Within r2SCAN-L, AuBi (P6_3/mmc, #194) is found to have a cell volume of 104.9 Å³, a number of atoms in the cell of 4 and a volume per atom of 26.22 Å³. Within MACE-MPA-0 (machine-learned potential), Rb2MnI4 (I4/mmm, #139) is found to have a unit cell volume (Z = 2) of 630.4 Å³. Within optB86b-vdW, zircon-type LuPO4 (I41/amd) is found to have a volume of the unit cell (24 atoms) of 277.9 Å³. In2S2Te (I4/mmm, #139) was studied in DFT-PBE, where its unit cell volume equals 243.6 Å³ and its number of atoms in the cell equals 10. Sr2AsPS6 (R3, #146) was studied in rVV10, where its conventional cell volume (hexagonal axes, 30 atoms) equals 774.0 Å³ and its volume per atom equals 25.80 Å³. TaPt3 (Pm-3m, #221) was studied in DFT-PBEsol, where its cell volume V (4 atoms) equals 61.72 Å³. ordered Si0.5Ge0.5 (I-4m2, #119) was studied in GFN1-xTB (tight binding) (remark: doubtful: it relaxed to a cell whose proportions differ from the given one's by over 8%), where its unit-cell volume equals 71.58 Å³ and its number of atoms in the cell equals 4. Within SevenNet-0+D3(BJ) (machine-learned potential), BiSbSeTe2 (P2_1/m, #11) is found to have a cell volume V (10 atoms) of 306.7 Å³. Within DFT (r2SCAN), Rb2BaOsO6 (R-3, #148) is found to have a conventional cell volume (hexagonal axes, Z = 3) of 528.6 Å³ and a volume per atom of 17.62 Å³. Hf2AlC MAX phase (P6_3/mmc, #194) was studied in DFT-PBEsol, where its unit cell volume equals 130.2 Å³, its number of atoms in the cell equals 8 and its volume per atom equals 16.28 Å³. Within rev-vdW-DF2, PtThSe2 (P3m1, #156) is found to have a cell volume of 102.1 Å³ and a number of formula units Z of 1. Within DFT (LDA), InBNP (R3m, #160) is found to have a unit cell volume (hexagonal axes, 12 atoms) of 163.0 Å³. Within DFT (r2SCAN), Ni2Cu2N (P4/mmm, #123) is found to have a cell volume of 52.71 Å³ and a number of atoms in the cell of 5. Fe3CoPdMn (P3m1, #156) was studied in DFT-PBEsol, where its unit cell volume equals 71.54 Å³ and its number of atoms in the cell equals 6. ordered GeSe0.25S0.75 (P-1, #2) was studied in r2SCAN+D4, where its cell volume equals 351.4 Å³, its number of atoms in the cell equals 16 and its volume per atom equals 21.96 Å³. Hf3Nb2Fe5Sb5 (Imm2, #44) was studied in DFT (r2SCAN), where its unit cell volume equals 552.3 Å³ and its number of formula units Z equals 2.